Simulation summary

formula	space group	theory	result
Fr2ThF7	C2/c, no. 15	r2SCAN	net magnetization 0.1 μB/atom
MnPd(001) (P4/mmm) on a ZnSe(100) (F-43m) substrate	-	r2SCAN+rVV10	minimum atom–atom distance between film and substrate 2.49 Å; interfacial dipole -1.81 eV
Pd4Pt4Al	I4/mmm	r2SCAN	ΔEf -0.3 eV per atom
C24H24MnN6O8S2	P-1, no. 2	r2SCAN+rVV10	average volume per atom 9 Å^3/atom